hexagonal Ti₆IrGa₂ (P6̄2m) by DFT-r2SCAN → formation energy from the elements -0.52 eV/atom